DFT results

ZrNbMn4 (R3m) was studied in r²SCAN, where its volume of the unit cell (hexagonal axes, Z = 3) equals 283.3 Å³.